Calculated properties

AgK4Br5 (space group No. 166) by r²SCAN+rVV10 -> unit cell volume (hexagonal axes) 962.1 Å³, number of atoms in the cell 30
ordered ZrSe1.5S0.5 (space group No. 4) by r²SCAN+D3(BJ) -> unit cell volume (12 atoms) 266.9 Å³
PtCs2H2 (space group No. 139) by vdW-DF3-opt2 -> unit cell volume 251.0 Å³, number of formula units Z 2
ZrAg2SeTe2 (space group No. 36) by DFT (PBEsol) -> unit cell volume (Z = 4) 592.4 Å³
Ni2SrGe2 (space group No. 139) by AM05 -> unit cell volume (10 atoms) 173.3 Å³
CrRhIr3 (space group Cm) by DFT (r2SCAN) -> unit cell volume 277.0 Å³, number of atoms in the cell 20, volume per atom 13.85 Å³
calcium metaplumbate (space group No. 12) by DFT (PBEsol) -> unit cell volume 303.8 Å³, number of formula units Z 4
ZrHfCa2P4 (space group No. 10) by DFT (r2SCAN) -> unit cell volume 168.9 Å³, number of formula units Z 1
ordered Hf0.5Zr0.5O2 (space group No. 11) by PET-MAD-S 1.6 (machine-learned potential) -> unit cell volume (12 atoms) 134.4 Å³
Ga2AuAgSe4 (space group No. 82) by r²SCAN+rVV10 -> unit cell volume (Z = 2) 388.7 Å³
Ni4LaGe (space group No. 65) by HSE12s+SOC -> unit cell volume 173.5 Å³, number of atoms in the cell 12
CaCrP2O8 (space group No. 12) by r²SCAN+U -> unit cell volume (Z = 2) 280.6 Å³
CaGaN (space group P4/nmm) by r²SCAN+rVV10 -> unit cell volume 94.08 Å³, number of atoms in the cell 6
Co3Si5P (space group No. 164) by DFT (r2SCAN) -> unit cell volume 224.8 Å³, number of formula units Z 2
CuAu-type In0.5Ga0.5P by DFT (PBE) -> unit cell volume 94.84 Å³, number of atoms in the cell 4
Ga2Ru8TaZr5 (space group No. 10) by DFT (PBEsol) -> unit cell volume (Z = 1) 253.3 Å³, volume per atom 15.83 Å³
Lu6ThPdGe2Si10 (space group Pm) by DFT (r2SCAN) -> unit cell volume 379.2 Å³, number of atoms in the cell 20
TiMo2Fe (space group F-43m) by DFT (r2SCAN) -> unit cell volume (16 atoms) 232.5 Å³
RbTl(SH)2 (space group I4/m) by DFT (r2SCAN) -> unit cell volume (24 atoms) 535.4 Å³
zinc-blende CdS (space group F-43m) by DFT (r2SCAN) -> unit cell volume 204.1 Å³, number of formula units Z 4, volume per atom 25.51 Å³
Si3C2Ge (space group No. 156) by DFT (r2SCAN) -> unit cell volume 157.4 Å³, number of formula units Z 2
MoSi2-type Au2Al (space group I4/mmm) by DFT (PBEsol) -> unit cell volume (6 atoms) 96.84 Å³, volume per atom 16.14 Å³
La2YScO6 (space group P21/c) by DFT (PBE) -> unit cell volume (Z = 2) 290.2 Å³, volume per atom 14.51 Å³
AlIn7As8 (space group No. 198) by r²SCAN+rVV10 -> unit cell volume 1751 Å³, number of formula units Z 4